Calculated properties

r2SCAN+SOC gives electrons in PtSnS4 [P2/m] (remark: The undoped crystal's own electrons and holes change the coefficient by 10 μV/K or more up to 10¹⁸ per cm³ at 900 K, and the second set's often at heavier doping and lower temperature too. Those values hang on the gap, and on giving electrons and holes the same relaxation time. r2SCAN usually makes a gap too narrow. HSE06 gives these bands a gap of 1.82 eV) a highest power factor over relaxation time (300 K) of 20 ×10¹⁰ W/(m K² s), a highest power factor over relaxation time (600 K) of 51 ×10¹⁰ W/(m K² s) and a highest power factor over relaxation time (900 K) of 74 ×10¹⁰ W/(m K² s).
r2SCAN+rVV10 shifted to the HSE06 gap gives K2ZnSnBr6 [R3] a refractive index at long wavelengths of 1.85, an electronic permittivity of 3.42, a refractive index at 589 nm of 1.92, a birefringence at long wavelengths of 0.061, a birefringence at 589 nm of 0.064 and a Abbe number of 15.
r2SCAN gives NiZnGa4 [P4/mcc] a unscreened plasma energy of free electrons of 7.60 eV, a least unscreened plasma energy over polarisations of 7.50 eV, a lowest plasmon of 14.98 eV, a plasmonic quality −ε1/ε2 at 633 nm of 0.68, a sunlight absorbed by an opaque piece of 23 % and a daylight through a 10 nm film of 13 %.
MS1 predicts that CaMgSi2Al [I-4m2] (in the unit cell of CaMgGa2Al) has a density of states within about 0.2 eV of the Fermi level of 0.353 states/eV per atom.
r2SCAN predicts that Sc4GeSiN2 [P-6m2] has a unscreened plasma energy of free electrons of 4.00 eV, a least unscreened plasma energy over polarisations of 1.69 eV, a lowest plasmon of 14.31 eV, a plasmonic quality −ε1/ε2 at 633 nm of 0.01 and a sunlight absorbed by an opaque piece of 45 %.
r2SCAN+U+rVV10 gives CsMgNiCl6 [C2] a distance to the next valence band of its spin of 0.15 eV.
HSE06 gives C substituting for Ga in zinc-blende GaSb [F-43m] (1 in 16) (remark: doubtful: it includes the strain energy of another functional's geometry) a substitution energy of 4.74 eV.
r2SCAN+rVV10 predicts that glassy As18Sb24Se58 (remark: a learned potential made the glass; this method failed its lab check; its conductivities tend to be low) has a Allen-Feldman thermal conductivity (100 K) of 0.141 W/(m K), a Allen-Feldman thermal conductivity (150 K) of 0.150 W/(m K), a Allen-Feldman thermal conductivity (200 K) of 0.154 W/(m K), a Allen-Feldman thermal conductivity (250 K) of 0.156 W/(m K), a Allen-Feldman thermal conductivity (400 K) of 0.158 W/(m K) and a Allen-Feldman thermal conductivity (500 K) of 0.158 W/(m K).
r2SCAN+SOC predicts that CrTaO4 [P21/c] has a magnetic anisotropy constant of 0.068 MJ/m³ and a magnetic anisotropy energy of 0.028 meV per magnetic atom.
r2SCAN predicts that glassy Ta0.53Si0.25Sr0.22O2.045 (remark: a learned potential made the glass) has a static dielectric constant of 12.7.
r2SCAN gives CdSe [Fm-3m] an electrons per atom (filled shells, Cd 4d) of 10, a band centre from the Fermi level (filled shells, Cd 4d) of -8.30 eV, an electrons per atom (filled shells, Se 4p) of 5.2 and a band centre from the Fermi level (filled shells, Se 4p) of -2.26 eV.
r2SCAN+rVV10 gives YAl [Cmcm] a bulk modulus of 63 GPa.
r2SCAN+rVV10 predicts that ZrS2 [R-3m] has an exfoliation energy of 15.9 meV/Å², an exfoliation energy of 62 meV/atom, an exfoliation energy from a better stacking of 17.9 meV/Å² and a layer ionisation energy of 6.80 eV.
r2SCAN with HSE06's shift gives glassy As43Sb19Se38 (remark: a learned potential made the glass) a refractive index at 1550 nm of 3.442.
r2SCAN predicts that BaCa6O(AsO4)4 [R-3m] (remark: has imaginary modes; without LO-TO splitting) has a highest zone-center phonon of 886 cm-1.
r2SCAN+U predicts that LiMn2F6 [C2] has a magnetisation of 0.97 T.
r2SCAN gives LaNi4Ag [F-43m] a volume of 14.8 Å³/atom.
r2SCAN predicts that ScMo [P4/nmm] has a quadrupole coupling size (Mo) of 3.32 MHz and a highest NQR line (Mo) of 0.995 MHz.
r2SCAN gives AcCoO3 [Pm-3m] a formation energy of -2.52 eV/atom.
r2SCAN+rVV10 gives Ba2Sb4SiS10 [P42/mbc] an energy above hull of 0.0 meV/atom, a cohesive energy of 4.00 eV/atom, a density of 4.24 g/cm³ and a formation energy with spin-orbit coupling of -0.979 eV/atom.
PET-OMat-S (machine-learned potential) predicts that Ti3Ta2NbV3Ru3 [Cmm2] has a lowest optical phonon at the zone centre (negative if imaginary) of 113.7 cm⁻¹.
a dielectric-dependent hybrid+SOC gives the LaxBi1−xGaO3 (x = 0.5)/PbTiO3 heterojunction, pseudomorphic on SrTiO3(001) a hole barrier from the first layer into the second of -0.500 eV, a calculated first layer's gap of 4.110 eV and a calculated second layer's gap of 2.410 eV.
r2SCAN gives Sr5Nb4O15 [P-3m1] an elastic constant (C11) of 251 GPa, an elastic constant (C12) of 89.2 GPa, an elastic constant (C13) of 78.4 GPa, an elastic constant (C33) of 204 GPa, an elastic constant (C44) of 37.3 GPa and an elastic constant (C14) of 10.1 GPa.
LDA gives La6AsP3Se2 [C2] a density of states within about 0.4 eV of the Fermi level of 0.298 states/eV per atom.
r2SCAN+U+rVV10 shifted to the HSE06 gap predicts that Cs3MnCl5 [I4/mcm] has a refractive index at long wavelengths of 1.65, an electronic permittivity of 2.73, a refractive index at 589 nm of 1.67, a birefringence at long wavelengths of 0.000, a birefringence at 589 nm of 0.001 and a Abbe number of 46.
r2SCAN gives Hf5ZrGa3N3 [Cm] a formation energy of -1.20 eV/atom.
r2SCAN gives Ba2Cu3O4I2 [I4/mmm] a volume of 22.6 Å³/atom.
r2SCAN+rVV10 gives NaCaNpCl6 [P-31c] an energy above hull of 69 meV/atom, a cohesive energy of 4.26 eV/atom, a density of 3.37 g/cm³ and a formation energy with spin-orbit coupling of -2.442 eV/atom.
r2SCAN predicts that CaTiIr2Ga [I-4m2] has a quadrupole coupling size (Ti) of 5.90 MHz, a highest NQR line (Ti) of 1.27 MHz, a field gradient Vzz (Ga) of 2.09 ×10²¹ V/m², a field gradient's asymmetry (Ga) of 0.00, a quadrupole coupling size (Ga) of 8.63 MHz and a highest NQR line (Ga) of 4.32 MHz.
PBEsol predicts that Co2PbGe2 [P-3m1] has a formation energy of 0.10 eV/atom.
r2SCAN predicts that MgRhPdSn [F-43m] (remark: metallic, and in good metals electrons carry most of the heat) has a bulk over shear modulus of 4.88, a longitudinal sound speed of 4.51 km/s, a transverse sound speed of 1.81 km/s, a mean sound speed of 2.05 km/s, a Debye temperature of 241 K and a minimum lattice thermal conductivity of 0.71 W/(m K).
Boltzmann equation in r2SCAN predicts that V2SiO5 [Fddd] (temperature: 600) has a mean width of the phonons, as a share of their frequency, at 600 K by the Boltzmann equation in r2SCAN of 3.59 % and a share of the lattice thermal conductivity that is tunnelling between modes at 600 K by the Boltzmann equation in r2SCAN of 20.31 %.